First-principles data

Mn$_{3}$GaVSe$_{8}$ (R3m, No. 160), at 300 K | DFT (r2SCAN) | 50% quantile of the κ$_{L}$-weighted phonon frequency distribution: 29 cm⁻¹ | 90% quantile of the κ$_{L}$-weighted phonon frequency distribution: 63 cm⁻¹
GaAlCr$_{2}$O$_{6}$ (R3, No. 146), at 300 K | r²SCAN+U | 50% quantile of the κ$_{L}$-weighted phonon frequency distribution: 95 cm⁻¹ | 90% quantile of the κ$_{L}$-weighted phonon frequency distribution: 240 cm⁻¹
ScIn$_{2}$CrO$_{6}$ (R3, No. 146), at 300 K | r²SCAN+U | 50% quantile of the κ$_{L}$-weighted phonon frequency distribution: 68 cm⁻¹ | 90% quantile of the κ$_{L}$-weighted phonon frequency distribution: 130 cm⁻¹
Ba$_{4}$HfAs$_{4}$ (P4$_{2}$/nmc, No. 137), at 600 K | r²SCAN+rVV10 | 50% quantile of the κ$_{L}$-weighted phonon frequency distribution: 25 cm⁻¹ | 90% quantile of the κ$_{L}$-weighted phonon frequency distribution: 71 cm⁻¹
NaBa$_{3}$NbO$_{6}$ (R$\bar{3}$c, No. 167), at 300 K | DFT (r2SCAN) | 50% quantile of the κ$_{L}$-weighted phonon frequency distribution: 44 cm⁻¹ | 90% quantile of the κ$_{L}$-weighted phonon frequency distribution: 137 cm⁻¹
NiRhTaO$_{6}$ (P4$_{2}$nm, No. 102), at 600 K | r²SCAN+U | 50% quantile of the κ$_{L}$-weighted phonon frequency distribution: 62 cm⁻¹ | 90% quantile of the κ$_{L}$-weighted phonon frequency distribution: 215 cm⁻¹
NiSnO$_{3}$ (nickel stannate) (R$\bar{3}$, No. 148), at 300 K | r²SCAN+U | 50% quantile of the κ$_{L}$-weighted phonon frequency distribution: 65 cm⁻¹ | 90% quantile of the κ$_{L}$-weighted phonon frequency distribution: 183 cm⁻¹
inverse trirutile Cr$_{2}$WO$_{6}$, at 300 K | r²SCAN+U | 50% quantile of the κ$_{L}$-weighted phonon frequency distribution: 76 cm⁻¹ | 90% quantile of the κ$_{L}$-weighted phonon frequency distribution: 229 cm⁻¹
Cr(SO$_{4}$)F (P$\bar{1}$, No. 2), at 300 K | r²SCAN+U | 50% quantile of the κ$_{L}$-weighted phonon frequency distribution: 84 cm⁻¹ | 90% quantile of the κ$_{L}$-weighted phonon frequency distribution: 338 cm⁻¹
ZnS (P3m1), at 300 K | DFT (r2SCAN) | 50% quantile of the κ$_{L}$-weighted phonon frequency distribution: 52 cm⁻¹ | 90% quantile of the κ$_{L}$-weighted phonon frequency distribution: 103 cm⁻¹
alpha-diniobium carbide (Pnma, No. 62), at 300 K | DFT (r2SCAN) | 50% quantile of the κ$_{L}$-weighted phonon frequency distribution: 150 cm⁻¹ | 90% quantile of the κ$_{L}$-weighted phonon frequency distribution: 213 cm⁻¹
Ti4Ge3Si (P21/m), at 300 K | DFT (r2SCAN) | 50% quantile of the κ$_{L}$-weighted phonon frequency distribution: 80 cm⁻¹ | 90% quantile of the κ$_{L}$-weighted phonon frequency distribution: 208 cm⁻¹
MnAl$_{2}$TeO$_{8}$ (Cmmm, No. 65), at 600 K | r²SCAN+U | 50% quantile of the κ$_{L}$-weighted phonon frequency distribution: 123 cm⁻¹ | 90% quantile of the κ$_{L}$-weighted phonon frequency distribution: 376 cm⁻¹
coesite (silica), at 600 K | DFT (r2SCAN) | 50% quantile of the κ$_{L}$-weighted phonon frequency distribution: 92 cm⁻¹ | 90% quantile of the κ$_{L}$-weighted phonon frequency distribution: 489 cm⁻¹